When Co₃NbSi₄ (R3, no. 146) is calculated with DFT (PBEsol), the unit cell volume (hexagonal axes) is 290.7 Å³, the number of atoms in the cell is 24 and the volume per atom is 12.11 Å³.
We ran PET-OMAD-S (machine-learned potential) on Tl₂CaBr₄ (C2/m, no. 12) and found that its unit cell volume (14 atoms) is 463.5 Å³.
We ran r2SCAN meta-GGA on CaScMg6B4 (P3m1) and found that its unit cell volume (12 atoms) is 201.8 Å³.
We ran PET-OMat-S (machine-learned potential) on NiCo₅Fe₂ (I4/mmm, no. 139) and found that its unit cell volume (16 atoms) is 176.5 Å³ and its volume per atom is 11.03 Å³.
When rocksalt InAs is calculated with r2SCAN meta-GGA, the unit cell volume is 183.5 Å³ and the number of atoms in the cell is 8.
We ran HSE06 hybrid DFT on FeTlKRbO₄ (I4̄, no. 82) (remark: not the ground state) and found that its unit cell volume is 295.2 Å³ and its number of atoms in the cell is 16.
When Ag₂S (P2₁2₁2₁, no. 19) is calculated with DFT (PBEsol), the unit cell volume is 208.6 Å³ and the number of atoms in the cell is 12.
We ran r2SCAN meta-GGA on Ta₂Hf₃Ge₂As₂ (Pnma, no. 62) and found that its unit cell volume (Z = 4) is 636.5 Å³.
We ran DFT (PBEsol) on Ge2HfTiO6 (I4mm) and found that its unit cell volume is 256.2 Å³ and its number of formula units Z is 2.
When NbV2C (Cmcm) is calculated with PET-OMAD-S (machine-learned potential), the unit cell volume (16 atoms) is 185.5 Å³.
We ran r2SCAN meta-GGA on VHf₂S₄ (C2/m, no. 12) and found that its unit cell volume (Z = 2) is 261.0 Å³ and its volume per atom is 18.64 Å³.
When PaLiNaS₃ (P2₁/m, no. 11) is calculated with r2SCAN meta-GGA, the unit cell volume is 271.6 Å³, the number of formula units Z is 2 and the volume per atom is 22.63 Å³.